First-principles data

Na6ZnS4 (P63mc)
functional: HSE06 hybrid DFT
electronic permittivity: 3.56
refractive index: 1.89
birefringence: 0.018
reflectance below the gap: 0.094
electronic polarisability: 25.8 Å³ per formula unit